First-principles data

Y2Pt8As in Amm2 by r2SCAN -> cell volume (Z = 2) 405.2 Å³
Ge3N4 in I-43d by PBE -> cell volume 329.2 Å³, number of formula units Z 4, volume per atom 11.76 Å³
Lu15W8MoO48 in P1 by r2SCAN -> cell volume (Z = 1) 856.1 Å³
hcp Ag by LDA -> cell volume (2 atoms) 32.04 Å³, volume per atom 16.02 Å³
K2MgGeSe4 in I-42m by r²SCAN+rVV10 -> cell volume (Z = 2) 421.9 Å³
Bi2IrO7 in Imma by r²SCAN+rVV10 -> cell volume (Z = 4) 550.4 Å³
NiRuSi4 in P4/mmm by PBE -> cell volume (Z = 1) 85.50 Å³
AgAlCl4 in C2/m by PBE+D3(BJ) -> cell volume 270.6 Å³, number of formula units Z 2
In2Al2As3Sb in Amm2 by PET-OMAD-S (machine-learned potential) -> cell volume 430.9 Å³, number of atoms in the cell 16
ordered Sn0.5Si0.5O2 in F-43m by rigid-ion Morse (force field) -> cell volume (24 atoms) 540.8 Å³
MgSiN2 in P3m1 by r2SCAN -> cell volume (4 atoms) 43.25 Å³
ordered Sn0.25Ge0.75P in Pm by PET-OMAD-S+D3(BJ) (machine-learned potential) -> cell volume 170.2 Å³, number of atoms in the cell 8
Sr3(BO3)2 in R-3c by r2SCAN -> cell volume (hexagonal axes) 890.3 Å³, number of atoms in the cell 66
Nb2Sn in Pnma by r2SCAN -> cell volume (12 atoms) 229.3 Å³
PtIrGeSi in Pmn21 by PBE -> cell volume (8 atoms) 124.8 Å³
MgMo2S4 in Fd-3m by PET-MAD-S 1.6 (machine-learned potential) -> cell volume (56 atoms) 1054 Å³
BaReO3 in P63/mmc by PET-OMat-S (machine-learned potential) -> cell volume 154.3 Å³, number of formula units Z 2
MgCuZn2O4 in I-42m by MACE-MPA-0 (machine-learned potential) -> cell volume (Z = 2) 197.0 Å³
Hf2ZnGa in Amm2 by PET-OMat-S (machine-learned potential) -> cell volume (8 atoms) 148.0 Å³
Mo2Ta3NbAl2C6 in Pm by r2SCAN -> cell volume 162.7 Å³, number of atoms in the cell 14
Y2Cl3 in C2/m by PET-OMat-S+D3(BJ) (machine-learned potential) -> cell volume 507.5 Å³, number of formula units Z 4, volume per atom 25.37 Å³
ScGe2SbSe5 in Cm by PET-OMat-S (machine-learned potential) -> cell volume 465.0 Å³, number of formula units Z 2, volume per atom 25.83 Å³
Cd30SnSe16S16 in Cm by r²SCAN+rVV10 -> cell volume (Z = 2) 3359 Å³
Ba3In2P4 in C2/c by MACE-MPA-0+D3(BJ) (machine-learned potential) -> cell volume 1057 Å³, number of formula units Z 4